Simulation summary

compound, space group, method, remark, result
zinc(II) oxide, -, MACE-MPA-0+D3(BJ) (machine-learned potential), -, unit-cell volume 48.62 Å³; number of formula units Z 2
Fe2TeSO8F2, C2, SevenNet-0 (machine-learned potential), not the ground state, unit-cell volume (Z = 2) 379.1 Å³
ordered Ga0.5Al0.5Sb, P-4m2, r²SCAN, -, unit-cell volume 116.7 Å³; number of atoms in the cell 4
Au5Cu3, I4mm, HSE03, -, unit-cell volume (16 atoms) 249.9 Å³
CsAgCdSe2, I-4m2, GGA-PBEsol, -, unit-cell volume 276.8 Å³; number of atoms in the cell 10; volume per atom 27.68 Å³
delta-niobium mononitride, -, revPBE, -, unit-cell volume 86.62 Å³; number of formula units Z 4; volume per atom 10.83 Å³
titanium mononitride, -, MEAM (force field), -, unit-cell volume (Z = 4) 76.87 Å³
V3Zn, Pm-3n, GGA-PBEsol, -, unit-cell volume (Z = 2) 104.0 Å³
In3GaSe4, R3m, r²SCAN+D3(BJ), -, unit-cell volume (hexagonal axes) 677.8 Å³; number of formula units Z 3
Al3GaC2O2, Fmm2, PET-OMAD-S (machine-learned potential), -, unit-cell volume 363.6 Å³; number of formula units Z 4
ordered Cs0.6Li0.4Cl, Imm2, GGA-PBEsol, -, unit-cell volume (20 atoms) 563.9 Å³; volume per atom 28.20 Å³
Ca4Ni3Rh3Ga2, R-3m, r²SCAN, -, unit-cell volume (hexagonal axes) 611.6 Å³; number of formula units Z 3